Simulation summary

formula	symmetry	theory	result
tantalum diarsenide	I4/mmm	DFT-PBE	unit cell volume 101.8 Å³; number of atoms in the cell 6
Be2 Mn1 O3	Pna2$_{1}$	r²SCAN+U	unit cell volume (24 atoms) 206.2 Å³
Te8 Ti5	C2/m	DFT-r2SCAN	volume of the conventional unit cell (26 atoms) 683.5 Å³
In1 O7 Sc1 Si2	C2	DFT-PBEsol	cell volume 258.1 Å³; number of formula units Z 2; volume per atom 11.73 Å³
PbBi2SnO6	R3	DFT (LDA)	volume of the conventional unit cell (hexagonal axes, 30 atoms) 452.5 Å³
N1 P1 Te1	P$\bar{1}$	r²SCAN+rVV10	volume of the conventional unit cell (Z = 25) 1545 Å³; volume per atom 20.60 Å³
Ag4 As1 Bi2 P1 Sr4	P3m1	DFT-PBEsol	unit cell volume 315.6 Å³; number of formula units Z 1
L12 Pt$_{3}$In	Pm$\bar{3}$m	DFT (LDA)	cell volume V (Z = 1) 62.56 Å³
Pd1 Pt1 Rh1 W1	P4mm	DFT-PBEsol	unit cell volume 58.63 Å³; number of atoms in the cell 4
metacinnabar (mercury sulfide)	-	Stillinger-Weber (force field)	unit cell volume (8 atoms) 201.0 Å³
SrLa2AlC	P4/mmm	MACE-MPA-0 (machine-learned potential)	unit cell volume 139.2 Å³; number of formula units Z 1
As4 Se1 Th5	Immm	r²SCAN+rVV10	unit cell volume (Z = 2) 534.4 Å³; volume per atom 26.72 Å³
MoB	I41/amd	OFR2	unit-cell volume 164.0 Å³; number of atoms in the cell 16
Ga1 Mo1 O6 Y1	Pc	DFT-r2SCAN	cell volume 213.8 Å³; number of formula units Z 2
Cl1 I1 Ta2	P$\bar{6}$	r²SCAN+rVV10	cell volume V (12 atoms) 338.2 Å³
Bi1 In1 Se3	R3m	HSE06+D3(BJ)	unit-cell volume (hexagonal axes, Z = 3) 384.9 Å³; volume per atom 25.66 Å³
Bi2 Ga1 La1	P4/mmm	r²SCAN+rVV10	unit cell volume 112.3 Å³; number of atoms in the cell 4; volume per atom 28.08 Å³
NiPtGa2	Fm-3m	DFT-r2SCAN	conventional cell volume (Z = 4) 216.3 Å³
Ag1 Cu1 Sn1 Te3	P2$_{1}$/m	r²SCAN+rVV10	cell volume V 312.5 Å³; number of atoms in the cell 12
Ce1 Se4 Tl4	C2/m	r²SCAN+rVV10	unit cell volume 546.1 Å³; number of atoms in the cell 18
I12 K4 O1 Ti4	Cm	r²SCAN+U+rVV10	unit cell volume (Z = 2) 1510 Å³; volume per atom 35.95 Å³
Na1 P1 Se3	C2/m	DFT-PBEsol	unit cell volume (Z = 4) 500.6 Å³
Ge1 Mg2 N4 Si1	Pc	DFT-r2SCAN	unit cell volume 178.4 Å³; number of atoms in the cell 16
O6 Ta1 Ti1 V1	P4$_{2}$nm	DFT-r2SCAN	cell volume V 194.9 Å³; number of formula units Z 2; volume per atom 10.83 Å³
Mn2Co3Zn	P-3m1	BEEF-vdW	volume of the conventional unit cell 139.8 Å³; number of formula units Z 2
AgPt5	P4/mmm	r²SCAN+SOC	cell volume (6 atoms) 93.47 Å³; volume per atom 15.58 Å³
Ga2 N1 Zn1	Cmcm	DFT-r2SCAN	unit cell volume 215.2 Å³; number of atoms in the cell 16
Sn2CGe	P3m1	r²SCAN+D3(BJ)	unit cell volume 87.05 Å³; number of atoms in the cell 4
wurtzite zinc telluride	P6$_{3}$mc	DFT-PBE	unit cell volume 118.1 Å³; number of atoms in the cell 4; volume per atom 29.53 Å³
I1 La2 Mn2	P4/mbm	DFT-PBE	unit cell volume 261.9 Å³; number of formula units Z 2
Ag2 In2 Sb1 Sn1	P$\bar{4}$m2	DFT-PBEsol	unit cell volume (6 atoms) 146.7 Å³
Ca1 Eu1 Ge6 Pd1 Pt1	Amm2	DFT-PBEsol	conventional cell volume 391.5 Å³; number of formula units Z 2; volume per atom 19.57 Å³